Within HSE06, Ba5Bi2OS (P4/mmm) is found to have a ρ of 5.704 g/cm^3, a mean nearest-neighbour (NN) spacing of 3.072 Å, a cell parameter a of 5.187 Å, a unit-cell edge length c of 12.47 Å and a mean distance d_avg of the 6 nearest atoms from the S site of 3.451 Å.

Ti0.27La0.26Nb0.19Te0.28Ox glass was studied in r2SCAN+rVV10 (remark: a learned potential made the glass), where its mass density equals 5.227 g/cm^3, its Young's modulus E equals 70.175 GPa, its mean cation coordination number equals 5.647, its average bond length d_avg equals 2.158 Å and its formation energy per atom equals -2.741 eV atom⁻¹.